Crystal & Space group & Method & Remark & Result \\
\hline
Sc₅GaN₆ & Cm & r2SCAN+D3(BJ)-ATM & doubtful: it includes the strain energy of another functional's geometry & formation energy -1.65 eV per atom \\
YMg₃AsP₂ & P6₃/mmc & r2SCAN+rVV10 & - & volume 23.6 Å³ per atom \\
Ta₃WTe₂S₆ & Imm2 & r2SCAN+rVV10 & - & volume 21.2 Å³ per atom \\
Pb₄Zr₃TiO₁₂ & Pm & DFT-r2SCAN & - & calculated band gap 3.25 eV \\
TaPd₂Ge₃ & Pbam & DFT-r2SCAN & - & net magnetic moment 0.00 μB per atom \\
Rb₂NaTeH & P4/mmm & HSE12s & - & calculated smallest direct gap 2.409 eV \\
Sc₃AgZn₈ & R3m & DFT-r2SCAN & - & states at the Fermi level per eV per atom of its element (Sc 3d) 1.14; states at the Fermi level per eV per atom of its element (Ag 4d) 0.050; states at the Fermi level per eV per atom of its element (Zn 3d) 0.012 \\
amorphous hafnium yttrium magnesium oxynitride (Hf₀.₆₂Y₀.₂Mg₀.₁₈O₁.₀₄₇N₀.₄₄₉) & - & r2SCAN+rVV10 & a learned potential made the glass & density 7.98 g/cm³ \\